First-principles data

## MgAuF5 (P-1)
r²SCAN results
rms displacement of Mg along the a axis at 298 K: 0.084 Å
b-axis RMS displacement of Mg at 298 K: 0.101 Å
root mean square atomic displacement (Mg, ∥ c, 298 K): 0.102 Å
rms displacement of Au along the a axis at 298 K: 0.097 Å
b-axis RMS displacement of Au at 298 K: 0.094 Å
root mean square atomic displacement (Au, ∥ c, 298 K): 0.095 Å

## chalcopyrite InAlAs2
r²SCAN+rVV10 results
root mean square atomic displacement (In, ∥ c, 298 K): 0.104 Å
u_rms,⊥c(In, 298 K): 0.103 Å
root mean square atomic displacement (Al, ∥ c, 298 K): 0.095 Å
u_rms,⊥c(Al, 298 K): 0.096 Å
root mean square atomic displacement (As, ∥ c, 298 K): 0.092 Å
u_rms,⊥c(As, 298 K): 0.093 Å

## Au1 La1 Te2 (#57)
r²SCAN+rVV10 results
rms displacement of Te along the a axis at 298 K: 0.106 Å
b-axis RMS displacement of Te at 298 K: 0.105 Å
root mean square atomic displacement (Te, ∥ c, 298 K): 0.107 Å

## F5 V1 Y1 (#15)
r²SCAN+U results
rms displacement of F along the a axis at 298 K: 0.133 Å
b-axis RMS displacement of F at 298 K: 0.130 Å
root mean square atomic displacement (F, ∥ c, 298 K): 0.135 Å

## Mg1 Nb2 O6 (#14)
r²SCAN results
rms displacement of O along the a axis at 298 K: 0.073 Å
b-axis RMS displacement of O at 298 K: 0.082 Å
root mean square atomic displacement (O, ∥ c, 298 K): 0.078 Å

## HP-KB3O5 (C2/c)
r²SCAN results
rms displacement of O along the a axis at 298 K: 0.085 Å
b-axis RMS displacement of O at 298 K: 0.078 Å
root mean square atomic displacement (O, ∥ c, 298 K): 0.086 Å

## Nd2 O6 W1 (#19)
r²SCAN results
rms displacement of O along the a axis at 298 K: 0.091 Å
b-axis RMS displacement of O at 298 K: 0.091 Å
root mean square atomic displacement (O, ∥ c, 298 K): 0.086 Å

## B6 O18 Pb8 Zn1 (#148)
r²SCAN results
root mean square atomic displacement (O, ∥ c, 298 K): 0.151 Å
u_rms,⊥c(O, 298 K): 0.130 Å